Computed values

According to HSE06, the Al_Hf–In_Hf pair in monoclinic HfO2 in P21/c has a pair binding energy (> 0 is attractive) for Al_Hf (q = -1) + In_Hf (q = -1) ⇌ (Al_Hf–In_Hf) (q = -2) of 0.02 eV.